Simulation summary

Formula & Symmetry & System & Theory & Remark & Result \\
\hline
MgTeO3 & R-3 & - & r2SCAN & - & ρ 4.29 g/cm^3; energy above the convex hull of competing phases 14 meV atom⁻¹; cohesion energy 4.40 eV per atom \\
La₂SnTe & No. 141 & - & HSE06 & - & ρ 6.25 g/cm^3; energy above the convex hull of competing phases 5 meV atom⁻¹ \\
Ag3Br5 & C2/m & - & r2SCAN & - & ρ 5.351 g/cm^3; average nearest-neighbor distance 2.606 Å; unit cell dimension a 11.82 Å; lattice constant b 6.383 Å; c 8.334 Å; cell angle beta (conventional cell) 134.5 ° \\
silicon monoselenide (SiSe) & No. 36 & - & r2SCAN & - & ρ 3.48 g/cm^3; energy above the convex hull of competing phases 51 meV atom⁻¹; cohesion energy 3.94 eV per atom \\
Fe2F5 & P-1 & - & r2SCAN+U & - & ρ 3.71 g/cm^3; energy above the convex hull of competing phases 38 meV atom⁻¹ \\
Sc3GeN2 & P63/mmc & - & r2SCAN & - & ρ 4.66 g/cm^3; energy above the convex hull of competing phases 47 meV atom⁻¹; cohesion energy 5.96 eV per atom; density of states at the Fermi level 0.18 per eV per atom \\
CrSnSbO₆ & No. 102 & - & r2SCAN+U & - & ρ 6.38 g/cm^3; energy above the convex hull of competing phases -4 meV atom⁻¹ \\
SrCaNi₂Ag₂Si₄ & No. 21 & - & r2SCAN & - & ρ 5.399 g/cm^3; average nearest-neighbor distance 2.586 Å; unit cell dimension a 5.943 Å; lattice constant b 9.937 Å; c 5.971 Å; average distance from Ca to its 16 nearest neighbors 3.230 Å \\
Co₁₅SiB₁₆ & No. 8 & - & r2SCAN & - & ρ 7.36 g/cm^3; energy above the convex hull of competing phases 68 meV atom⁻¹; cohesion energy 5.67 eV per atom; density of states at the Fermi level 0.25 per eV per atom \\
amorphous Fe67B26P7 & - & - & r2SCAN & a learned potential made the glass & mass density 7.00 g/cm^3 \\
amorphous Ta₀.₆₄Nb₀.₂₇Si₀.₀₉O₂.₄₅₅ & - & - & r2SCAN+rVV10 & a learned potential made the glass & mass density 6.27 g/cm^3 \\
Mo₉S₂ & No. 139 & - & r2SCAN+rVV10 & - & ρ 8.80 g/cm^3; energy above the convex hull of competing phases 139 meV atom⁻¹; cohesion energy 5.60 eV per atom; density of states at the Fermi level 0.65 per eV per atom \\
Zn₁₇CrW₁₈N₃₆ & No. 12 & - & r2SCAN & - & ρ 11.67 g/cm^3; energy above the convex hull of competing phases 45 meV atom⁻¹; cohesion energy 5.20 eV per atom \\
YSc₁₂In₃ & No. 123 & - & r2SCAN & - & ρ 4.18 g/cm^3 \\
Zr₃Nb₃Ir₂ & No. 25 & - & r2SCAN & - & ρ 10.64 g/cm^3; average nearest-neighbor distance 2.685 Å; unit cell dimension a 5.229 Å; lattice constant b 5.311 Å; c 5.266 Å; average Zr-site bond length (14 nearest neighbors) 3.064 Å \\
amorphous Ge₁₄Se₈Te₇₈ & - & - & r2SCAN+rVV10 & a learned potential made the glass & mass density 5.39 g/cm^3 \\
Cu3Zr8N8S6 & R-3m & - & r2SCAN & - & ρ 5.52 g/cm^3; energy above the convex hull of competing phases 39 meV atom⁻¹; cohesion energy 6.13 eV per atom; density of states at the Fermi level 0.25 per eV per atom \\
amorphous Zr₀.₇₆Ga₀.₁₇Nb₀.₀₇O₁.₉₅ & - & - & r2SCAN+rVV10 & a learned potential made the glass & mass density 5.458 g/cm^3; elastic modulus 131.950 GPa; average cation CN 6.178; mean bond length ⟨d⟩ 2.089 Å; E_form -3.352 eV per atom \\
Fe6Pd & I4/mmm & - & r2SCAN & - & ρ 8.49 g/cm^3; energy above the convex hull of competing phases 2 meV atom⁻¹; cohesion energy 4.62 eV per atom; density of states at the Fermi level 0.54 per eV per atom \\
Ba₂CaSbO₆ & No. 148 & - & r2SCAN & - & ρ 5.78 g/cm^3 \\
amorphous La₀.₅₃Ti₀.₄₇O₁.₇₃₅ & - & - & r2SCAN+rVV10 & a learned potential made the glass & mass density 5.315 g/cm^3; elastic modulus 95.377 GPa; average cation CN 6.378; mean bond length ⟨d⟩ 2.273 Å; E_form -3.608 eV per atom \\
Ti₄Mo₂Mn₇ & No. 166 & spin-unpolarized & r2SCAN & - & ρ 7.53 g/cm^3; cohesion energy 4.04 eV per atom; density of states at the Fermi level 1.197 per eV per atom \\
WCu₃ & No. 25 & - & r2SCAN & - & ρ 12.17 g/cm^3; average nearest-neighbor distance 2.521 Å; unit cell dimension a 2.521 Å; lattice constant b 4.258 Å; c 4.758 Å; average Cu-site bond length (12 nearest neighbors) 2.625 Å \\
PbGd2Se4 & P2/m & - & r2SCAN & - & ρ 6.51 g/cm^3; energy above the convex hull of competing phases 27 meV atom⁻¹; cohesion energy 4.69 eV per atom \\